Calculated properties

r²SCAN gives S6Sc3Sn (R-3) (temp. 300 K) a 3rd-order/2nd-order force ratio in percent for thermal displacements with classical statistics of 18, a percent 4-phonon contribution to τ⁻¹ of heat-carrying phonons of 4 and a percentage of lattice thermal conductivity from wave-like tunnelling of 9.
r²SCAN predicts that O6Sc3Y (P21/m) (temp. 300 K) has a 3rd-order/2nd-order force ratio in percent for thermal displacements with classical statistics of 13, a percent 4-phonon contribution to τ⁻¹ of heat-carrying phonons of 4 and a percentage of lattice thermal conductivity from wave-like tunnelling of 10.
r²SCAN predicts that AgSnTeO6 (C2/c) (at 600 K) has a 3rd-order/2nd-order force ratio in percent for thermal displacements with classical statistics of 20, a percent 4-phonon contribution to τ⁻¹ of heat-carrying phonons of 14 and a percentage of lattice thermal conductivity from wave-like tunnelling of 9.
r2SCAN+rVV10 predicts that Au3Bi4La3 (I-43d) (temp. 300 K) has a 3rd-order/2nd-order force ratio in percent for thermal displacements with classical statistics of 20, a percent 4-phonon contribution to τ⁻¹ of heat-carrying phonons of 4 and a percentage of lattice thermal conductivity from wave-like tunnelling of 8.
r2SCAN+rVV10 gives AlInTe3 (Cc) (temp. 600 K) a 3rd-order/2nd-order force ratio in percent for thermal displacements with classical statistics of 27, a percent 4-phonon contribution to τ⁻¹ of heat-carrying phonons of 18 and a percentage of lattice thermal conductivity from wave-like tunnelling of 6.
r2SCAN+rVV10 predicts that HgCd4S5 (R3m) (at 300 K) has a 3rd-order/2nd-order force ratio in percent for thermal displacements with classical statistics of 25, a percent 4-phonon contribution to τ⁻¹ of heat-carrying phonons of 35 and a percentage of lattice thermal conductivity from wave-like tunnelling of 7.
r²SCAN gives NOSe2Y3 (C2/m) (temp. 600 K) a 3rd-order/2nd-order force ratio in percent for thermal displacements with classical statistics of 21, a percent 4-phonon contribution to τ⁻¹ of heat-carrying phonons of 17 and a percentage of lattice thermal conductivity from wave-like tunnelling of 12.
r²SCAN gives B2ClO4Pr (P-1) (temp. 300 K) a 3rd-order/2nd-order force ratio in percent for thermal displacements with classical statistics of 13, a percent 4-phonon contribution to τ⁻¹ of heat-carrying phonons of 11 and a percentage of lattice thermal conductivity from wave-like tunnelling of 7.
r²SCAN predicts that NTi2Zn MAX phase (temp. 600 K) has a 3rd-order/2nd-order force ratio in percent for thermal displacements with classical statistics of 20, a percent 4-phonon contribution to τ⁻¹ of heat-carrying phonons of 17 and a percentage of lattice thermal conductivity from wave-like tunnelling of 3.
r²SCAN gives O7Pt2Sc2 (Fd-3m) (temp. 600 K) a 3rd-order/2nd-order force ratio in percent for thermal displacements with classical statistics of 17, a percent 4-phonon contribution to τ⁻¹ of heat-carrying phonons of 9 and a percentage of lattice thermal conductivity from wave-like tunnelling of 9.
r2SCAN+U gives ZnFeCrO4 (Imma) (at 300 K) a 3rd-order/2nd-order force ratio in percent for thermal displacements with classical statistics of 16, a percent 4-phonon contribution to τ⁻¹ of heat-carrying phonons of 4 and a percentage of lattice thermal conductivity from wave-like tunnelling of 1.
r²SCAN gives BaO5PdTb2 (P4/mbm) (temp. 600 K) a 3rd-order/2nd-order force ratio in percent for thermal displacements with classical statistics of 21, a percent 4-phonon contribution to τ⁻¹ of heat-carrying phonons of 15 and a percentage of lattice thermal conductivity from wave-like tunnelling of 30.